orthorhombic Ag2LaPt3 in Cmmm, no. 65, on the lattice of LaRh2Pt3; r2SCAN; DOS within ~0.2 eV of E_F 0.399 states/eV per atom; Drude plasma energy ħω_p averaged over directions 4.861 eV; orientationally averaged ρλ figure of merit 14.62 10⁻¹⁶ Ω m²
hexagonal CuS7SnTb3 in P63, no. 173, Ni substituting for Sn; DD-RSH-CAM (remark: 4f levels left out); trap level E_t − E_v (2−/4−) 2.71 eV; trap depth E_c − E_t (2−/4−) 0.25 eV